Simulation summary

* Ag2TiO3 (silver titanate) (No. 2): r2SCAN+U, from the elastic constants longitudinal sound velocity v_l (polycrystalline average) 4.33 km/s, polycrystalline shear wave velocity v_s 1.60 km/s, θ_D from the elastic constants C_ij 217 K
* Na2TaNbO4 (P-3m1): r2SCAN, from the elastic constants longitudinal sound velocity v_l (polycrystalline average) 6.62 km/s, polycrystalline shear wave velocity v_s 3.97 km/s, θ_D from the elastic constants C_ij 585 K